Computed values

According to r2SCAN, Si$_3$Ge$_2$Sn [No. 119] has a volume of the unit cell (12 atoms) of 276.9 Å³ and a volume per atom of 23.08 Å³.
According to r2SCAN, La$_4$AgAu$_3$ [No. 25] has a volume of the conventional unit cell of 223.7 Å³ and a number of atoms in the cell of 8.